Computed values

## orthorhombic CuSe3SrY (Cmcm, no. 63), hole carriers
r2SCAN with spin–orbit coupling results
thermoelectric power (TEP) at 300 K with doping of 1e+18 per cubic centimetre: 477 μV K⁻¹
thermoelectric power (TEP) at 300 K with doping of 1e+19 per cubic centimetre: 286 μV K⁻¹
thermoelectric power (TEP) at 300 K with doping of 1e+20 per cubic centimetre: 139 μV K⁻¹
thermoelectric power (TEP) at 300 K with doping of 1e+21 per cubic centimetre: 49 μV K⁻¹

## LaAu3Sc4O12 (Im-3), electrons
r2SCAN with spin–orbit coupling results
thermoelectric power (TEP) at 300 K with doping of 1e+18 per cubic centimetre: -638 μV K⁻¹
thermoelectric power (TEP) at 300 K with doping of 1e+19 per cubic centimetre: -440 μV K⁻¹
thermoelectric power (TEP) at 300 K with doping of 1e+20 per cubic centimetre: -249 μV K⁻¹
thermoelectric power (TEP) at 300 K with doping of 1e+21 per cubic centimetre: -92 μV K⁻¹

## monoclinic Ba2PSbZn (P2_1/m, no. 11), mobile electrons
HSE06 with spin–orbit coupling results
thermoelectric power (TEP) at 300 K with doping of 1e+18 per cubic centimetre: -569 μV K⁻¹
thermoelectric power (TEP) at 300 K with doping of 1e+19 per cubic centimetre: -372 μV K⁻¹
thermoelectric power (TEP) at 300 K with doping of 1e+20 per cubic centimetre: -186 μV K⁻¹
thermoelectric power (TEP) at 300 K with doping of 1e+21 per cubic centimetre: -49 μV K⁻¹

## hexagonal Ba7Cl2F12 (P-6, no. 174), mobile electrons
HSE06 with spin–orbit coupling results
thermoelectric power (TEP) at 300 K with doping of 1e+18 per cubic centimetre: -436 μV K⁻¹
thermoelectric power (TEP) at 300 K with doping of 1e+19 per cubic centimetre: -243 μV K⁻¹
thermoelectric power (TEP) at 300 K with doping of 1e+20 per cubic centimetre: -86 μV K⁻¹
thermoelectric power (TEP) at 300 K with doping of 1e+21 per cubic centimetre: -7 μV K⁻¹

## orthorhombic IrLuSi (Pnma, no. 62), hole carriers
HSE06 with spin–orbit coupling results
thermoelectric power (TEP) at 300 K with doping of 1e+18 per cubic centimetre: -8 μV K⁻¹
thermoelectric power (TEP) at 300 K with doping of 1e+19 per cubic centimetre: -8 μV K⁻¹
thermoelectric power (TEP) at 300 K with doping of 1e+20 per cubic centimetre: -8 μV K⁻¹
thermoelectric power (TEP) at 300 K with doping of 1e+21 per cubic centimetre: 0 μV K⁻¹

## 2H-AgGaO2 (P63/mmc), holes
HSE06 with spin–orbit coupling results
thermoelectric power (TEP) at 300 K with doping of 1e+18 per cubic centimetre: 742 μV K⁻¹
thermoelectric power (TEP) at 300 K with doping of 1e+19 per cubic centimetre: 544 μV K⁻¹
thermoelectric power (TEP) at 300 K with doping of 1e+20 per cubic centimetre: 347 μV K⁻¹
thermoelectric power (TEP) at 300 K with doping of 1e+21 per cubic centimetre: 167 μV K⁻¹

## hexagonal InLaO3 (P6_3/mmc, no. 194), hole carriers
HSE06 with spin–orbit coupling results
thermoelectric power (TEP) at 300 K with doping of 1e+18 per cubic centimetre: 830 μV K⁻¹
thermoelectric power (TEP) at 300 K with doping of 1e+19 per cubic centimetre: 632 μV K⁻¹
thermoelectric power (TEP) at 300 K with doping of 1e+20 per cubic centimetre: 433 μV K⁻¹
thermoelectric power (TEP) at 300 K with doping of 1e+21 per cubic centimetre: 233 μV K⁻¹

## BaAl4O7 (C2/c), holes
HSE06 with spin–orbit coupling results
thermoelectric power (TEP) at 300 K with doping of 1e+18 per cubic centimetre: 681 μV K⁻¹
thermoelectric power (TEP) at 300 K with doping of 1e+19 per cubic centimetre: 482 μV K⁻¹
thermoelectric power (TEP) at 300 K with doping of 1e+20 per cubic centimetre: 282 μV K⁻¹
thermoelectric power (TEP) at 300 K with doping of 1e+21 per cubic centimetre: 65 μV K⁻¹